Calculated properties

With r²SCAN+rVV10, we obtain for a (010)-oriented surface of As2Se3 (P21/c, no. 14) a surface semilocal electron affinity of 3.97 eV and a surface semilocal ionisation energy of 5.21 eV.
With r2SCAN, we obtain for Cs2HfBr2I4 (C2/m, no. 12) a calculated smallest direct gap of 2.570 eV.
With r²SCAN+rVV10 with HSE06 band edges, we obtain for P4/mmm FePt(001) on Fm-3m KCl(100) (remark: this method failed a lab check: a barrier's change between two metals on one substrate) an electron barrier of 3.18 eV and a hole barrier of 3.41 eV.
Calculations on a trigonal SiO2(10-10)/Si2N2O(110) junction with r²SCAN+rVV10 yield a shortest distance across of 1.62 Å.
With r2SCAN, we obtain for TiFeRh4Zn2 (P4/mmm, no. 123) a bulk modulus of 211 GPa.
With r2SCAN, we obtain for NaAgIn2Se4 (I-4) a volume of 29.3 Å³/atom.
Calculations on NH4NiPO4·6H2O (Pmn21, no. 31) with r²SCAN+U+rVV10 yield an electron density of states mass of 14 m_e, an effective density of conduction states at 300 K of 1.3e+21 per cm³, a distance to the next conduction band of its spin of 0.00 eV, a distance to the conduction bottom of the other spin of 0.25 eV, a hole mass of 4.7 m_e and a hole density of states mass of 2.8 m_e.
With HSE06, we obtain for Ba5BiAs2 (I4/mcm, no. 140) a calculated least direct gap of 0.31 eV.